Simulation summary

With HSE06+D3, we obtain for rocksalt lithium bromide (No. 225) a theoretical band gap of 6.6 eV. Experiment gives it a band gap of 7.9 eV.
Calculations on Ba8RhPdPt2 (Cmmm) with DFT-r2SCAN yield an absorption of a small sphere in water (400 to 700 nm) of 29 μm²/μm³ and an absorption of a small sphere in water (700 to 1350 nm) of 7.4 μm²/μm³.
With DFT-r2SCAN, we obtain for Ga₂Sc₆CO (No. 225) a mean interband ε2 from 800 to 2500 nm of 8.6.
With r2SCAN+rVV10 with HSE06 band edges, we obtain for a S substitutional on P in SrPTe₃ (No. 14) a unpaired electrons (charge +1) of 0.00, a unpaired electrons (charge -1) of 0.00, a unpaired electrons (charge -2) of 1 and a unpaired electrons (charge -3) of 0.00.
Calculations on an Al substitutional on Si in Ba₂SiSe₄ (No. 11) (at the chemical potential limit most favorable to the defect) with r2SCAN+rVV10 with HSE06 band edges (remark: further charges may be stable) yield a formation energy with Fermi level at valence band top (charge +1) of 0.41 eV, a formation energy with Fermi level at valence band top (charge 0) of 0.31 eV and a formation energy with Fermi level at valence band top (charge -1) of 1.27 eV.
With DFT-r2SCAN, we obtain for RuPd4 (I4/m) a shear modulus of 63.0 GPa, a Young's modulus of 169 GPa, a Poisson ratio of 0.34, a density of 11.8 g/cm³, a hydrostatic bulk modulus of 182 GPa and a universal anisotropy index of 1.6.
With r2SCAN+U, we obtain for CoMgTeO₆ (No. 149) an energy above hull of 48 meV/atom, a density of 5.36 g/cm³ and a formation energy with spin-orbit coupling of -1.532 eV/atom.
Calculations on AlZn₂CuPd₂ (No. 26) with DFT-r2SCAN yield a shear modulus of 40 GPa and a Young's modulus of 111 GPa.
Calculations on Cd2Sb2O7 (Fd-3m) with DFT (LDA) yield a theoretical smallest direct gap of 0.660 eV.
With r2SCAN+U, we obtain for lanthanum iron oxide (LaFeO₃) (No. 74) an elastic constant (C11) of 303 GPa, an elastic constant (C12) of 107 GPa, an elastic constant (C13) of 117 GPa, an elastic constant (C22) of 265 GPa, an elastic constant (C23) of 130 GPa and an elastic constant (C33) of 340 GPa.
Calculations on BiPd₂Ca (No. 59) with DFT-r2SCAN yield a resistivity times mean free path along worst axis of 27.5 ×10⁻¹⁶ Ω m².
Calculations on TiZn₃/4H-SiC(0001̄) with DFT-r2SCAN yield an interface energy of 1.35 J/m².